DFT results

r²SCAN, with independent particles run on monoclinic Fe5B2 in C2/c, gap: HSE06, wavelength: 365, period: 100, width: 30, height: 150 finished: optical constant n of the film at a wavelength of 365 nm = 2.34, Im(ñ) of the film at 365 nm = 2.65
r2SCAN meta-GGA run on cubic CaYAgGe in F-43m finished: σ_abs/V for a small spherical nanoparticle in water at λ = 400–700 nm = 15 μm²/μm³, σ_abs/V for a small spherical nanoparticle in water at λ = 700–1350 nm = 6.8 μm²/μm³
r2SCAN meta-GGA run on cubic NaWO3(301) slab in Im-3 finished: specific surface energy = 1.21 J m-2
r²SCAN+rVV10 run on orthorhombic K3TiMnFeAs4 in Aem2 finished: magnetic moment per atom = 0.00 μ_B/atom
linear response in r²SCAN run on tetragonal VMo4GeB2 in I4/mcm finished: electron-phonon interaction constant λ = 0.53
r²SCAN + SOC run on Zn7P10 in Fdd2, holes finished: peak τ-scaled power factor σS²/τ at room temperature = 8.7 ×10¹⁰ W/(m K² s), peak τ-scaled power factor σS²/τ at 600 K = 18 ×10¹⁰ W/(m K² s), peak τ-scaled power factor σS²/τ at 900 K = 24 ×10¹⁰ W/(m K² s)
r2SCAN meta-GGA run on monoclinic Zr2TiNi4As4 in Pm finished: main component V_zz of the EFG tensor at Ti = -2.21 ×10²¹ V/m², electric field gradient asymmetry η at the titanium nucleus = 0.30, size of the Ti NMR quadrupolar coupling C_Q = 13.2 MHz, highest Ti NQR frequency = 2.81 MHz
r²SCAN+U+rVV10 run on monoclinic CoWO4(CO2) in C2/m finished: atomic volume = 13.4 Å³/atom
r2SCAN meta-GGA run on olivine-type Mg2SiS4 in Pnma finished: ΔE(VB1–VB2) = 0.12 eV
r²SCAN + SOC run on tetragonal SrZnSbF in P4/nmm, electron transport (remark: The undoped crystal's own electrons and holes change the coefficient by 10 μV/K or more up to 10¹⁹ per cm³ at 300 K, up to 10¹⁹ at 600 K and up to 10²⁰ at 900 K, and the second set's often at heavier doping and lower temperature too. Those values hang on the gap, and on giving electrons and holes the same relaxation time. r2SCAN usually makes a gap too narrow. HSE06 gives these bands a gap of 0.35 eV) finished: peak τ-scaled power factor σS²/τ at room temperature = 3.8 ×10¹⁰ W/(m K² s), peak τ-scaled power factor σS²/τ at 600 K = 6.4 ×10¹⁰ W/(m K² s), peak τ-scaled power factor σS²/τ at 900 K = 8.0 ×10¹⁰ W/(m K² s)
DFT (PBEsol) run on tetragonal Hf2MnPt9 in P4/mmm finished: density of states within about 0.4 eV of the Fermi energy = 0.517 states/eV per atom, spin polarization near E_F = 22.86 %, Voigt–Reuss–Hill shear modulus = 107.6 GPa, Hill-averaged Young's modulus = 282.6 GPa, elastic modulus C11 = 352.4 GPa, elastic modulus C12 = 203.2 GPa
r²SCAN+U run on monoclinic CaFeSiO4·H2O in Cc finished: average volume of calcium atoms by Bader partitioning = 11.8 Å³, average volume of iron atoms by Bader partitioning = 12.5 Å³, average volume of hydrogen atoms by Bader partitioning = 1.5 Å³, average volume of silicon atoms by Bader partitioning = 2.8 Å³, average volume of oxygen atoms by Bader partitioning = 15.8 Å³
r2SCAN meta-GGA run on cubic K4SrU3O12 in Im-3m finished: per-atom electron population of the occupied K(3p) states = 6.0, occupied K 3p band center relative to the valence band maximum = -12.10 eV, per-atom electron population of the occupied U(6d) states = 1.7, occupied U 6d band center relative to the valence band maximum = -3.00 eV, per-atom electron population of the occupied U(5f) states = 2.5, occupied U 5f band center relative to the valence band maximum = -1.76 eV
HSE06 hybrid DFT run on triclinic LaBrClI in P-1 finished: computed E_g^dir = 3.993 eV
r2SCAN meta-GGA run on orthorhombic Rb2Pd3S4 in Fddd finished: RMS atomic displacement (Rb, a axis, 298 K) = 0.179 angstrom, root mean square displacement (RMSD) of Rb along the crystallographic b axis at 298 K = 0.177 angstrom, rms displacement of Rb along c at 298 K = 0.170 angstrom, RMS atomic displacement (Pd, a axis, 298 K) = 0.113 angstrom, root mean square displacement (RMSD) of Pd along the crystallographic b axis at 298 K = 0.118 angstrom, rms displacement of Pd along c at 298 K = 0.146 angstrom
r2SCAN meta-GGA run on δ-Ni3Sb finished: N(E_F) with SOC = 0.70 per eV per atom
r²SCAN shifted to the HSE06 gap run on tetragonal Ba2La2Cu2Ti2O11 in P4/mmm finished: n(0) = 2.25, ε_∞ = 5.07, refractive index n (λ = 589 nm) = 2.37, static electronic birefringence = 0.202, optical birefringence at 589 nm = 0.307, Abbe value = 11
DFT (PBEsol) run on rhombohedral DyInCu3Au in R3m finished: computed electronic band gap = 0.00 eV
r²SCAN + SOC run on orthorhombic Ga2Te3 in Imm2 (remark: The undoped crystal's own electrons and holes change the coefficient by 10 μV/K or more up to 10¹⁸ per cm³ at 600 K and up to 10¹⁹ at 900 K, and the second set's often at heavier doping and lower temperature too. Those values, of which some even have their sign reversed, hang on the gap, and on giving electrons and holes the same relaxation time. r2SCAN usually makes a gap too narrow. HSE06 gives these bands a gap of 0.92 eV) finished: intrinsic charge-carrier density (n_i, 300 K) = 7.9e+14 per cm³, intrinsic charge-carrier density (n_i, 600 K) = 4.7e+17 per cm³, intrinsic charge-carrier density (n_i, 900 K) = 5.3e+18 per cm³
r2SCAN meta-GGA run on monoclinic Zr8N7 in C2/m finished: spectral reflectance R(λ) at 450 nm = 61 %, spectral reflectance R(λ) at 550 nm = 71 %, spectral reflectance R(λ) at 633 nm = 73 %, spectral reflectance R(λ) at 650 nm = 74 %
r²SCAN+rVV10 run on NbAs(001) on a CoSi(100) substrate finished: shortest interatomic distance across the interface = 2.29 angstrom
r2SCAN meta-GGA run on Ag4TeO5 in I4/m, (001) surface, 7.8 Å film finished: specific surface energy = 0.71 J m-2
r²SCAN+rVV10 run on trigonal WMo2Te4Se2 in P3m1 finished: density of states effective mass for electrons = 1.5 mₑ, CB effective density of states at room temperature = 4.4e+19 per cm³, energy distance from the lowest conduction band to the next = 0.90 eV, hole effective mass m_h* = 0.79 mₑ, density-of-states mass m_d* for holes = 1.5 mₑ, effective density of states at the valence band edge at room temperature = 4.5e+19 per cm³
r2SCAN meta-GGA run on orthorhombic ScMg2In in Amm2 finished: average volume of scandium atoms by Bader partitioning = 15.1 Å³, average volume of magnesium atoms by Bader partitioning = 15.0 Å³, average volume of indium atoms by Bader partitioning = 44.1 Å³
HSE06 hybrid DFT run on rhombohedral Rb2SiTe3O12 in R-3m finished: computed electronic band gap = 2.75 eV
r2SCAN meta-GGA run on orthorhombic Y4Al3Sn in Pmm2 finished: elastic constant C44 = 35.5 GPa, elastic constant C55 = 36.0 GPa, elastic constant C66 = 72.9 GPa
r2SCAN meta-GGA run on rhombohedral RbH3 in R3m finished: in-plane electron effective mass m*_ab = 1.9 mₑ, electron effective mass along c = 0.61 mₑ
Boltzmann equation in PET-MAD, on a structure that the potential relaxed and DFT didn't run on cubic B4As3P in P-43m, temperature: 300 finished: MLIP-BTE ⟨κ_lat⟩ at room temperature = 339.51 W/mK, maximum directional lattice thermal conductivity κ_lat at room temperature (BTE with MLIP force constants) = 339.51 W/mK, lattice thermal conductivity along the least conductive direction at room temperature (BTE, machine-learned potential) = 339.51 W/mK, κ_L,max/κ_L,min at room temperature (MLIP, BTE) = 1.00, average isotopically pure lattice thermal conductivity at room temperature (BTE, machine-learning potential) = 356.01 W/mK, MLIP-BTE average phonon linewidth normalized by frequency at room temperature = 0.11 %
r²SCAN+D3(BJ) run on monoclinic ordered ZrSnS3.5Se0.5 in Pm, nanosheet, 1 layer thick finished: energy of cleavage = 0.30 J m-2
r2SCAN meta-GGA run on melt-quenched amorphous Fe–Co–B (84 at.% Fe, 5 at.% Co and 11 at.% B) (remark: a learned potential made the glass) finished: phonon heat capacity C_v(100 K) in the harmonic approximation = 0.237 J g⁻¹ K⁻¹, phonon heat capacity C_v(150 K) in the harmonic approximation = 0.330 J g⁻¹ K⁻¹, phonon heat capacity C_v(200 K) in the harmonic approximation = 0.383 J g⁻¹ K⁻¹, phonon heat capacity C_v(250 K) in the harmonic approximation = 0.414 J g⁻¹ K⁻¹, phonon heat capacity C_v(300 K) in the harmonic approximation = 0.434 J g⁻¹ K⁻¹, phonon heat capacity C_v(400 K) in the harmonic approximation = 0.456 J g⁻¹ K⁻¹
r²SCAN+rVV10 run on glassy Si–Te (46 at.% Si and 54 at.% Te) (remark: a learned potential made the glass) finished: ρ = 4.18 g/cm^3
r²SCAN+rVV10 with HSE06 band edges run on FeAs2(010)/ZnO(11-20) finished: valence band discontinuity ΔE_v (positive if higher in FeAs2) = 1.60 eV, conduction band discontinuity ΔE_c (positive if higher in FeAs2) = 0.405 eV